Te in R-3, Sb on Te's site
functional: DFT-HSE06
E(0/-) - E_VBM: 0.00 eV
E_CBM - E(0/-): 0.89 eV

Mo(100)/GdInO3(10-10) interface
functional: r2SCAN+rVV10
smallest cross-interface atomic separation: 2.08 Å
dipole potential step across the interface: 1.21 eV

Mg14AgIn in P4/mmm, neutral V(Mg) defect (site 5 of 5), 32-atom supercell
functional: HSE12
density of states within about 0.4 eV of the Fermi energy: 0.371 states/eV per atom

C18H16 in P21/c
functional: r2SCAN+rVV10
average atomic basin volume of carbon from Bader analysis: 11.4 Å³
average atomic basin volume of hydrogen from Bader analysis: 6.5 Å³